MgMoO4·H2O (space group P-1), Mg_i defect by r2SCAN with HSE06 band edges (remark: further charges may be stable) -> number of unpaired electrons (q = +2) 0.00, number of unpaired electrons (q = +1) 1, number of unpaired electrons (q = 0) 2
benitoite-type KMgP3O9, Mg_i defect by r2SCAN with HSE06 band edges (remark: further charges may be stable) -> number of unpaired electrons (q = +2) 0.00, number of unpaired electrons (q = +1) 1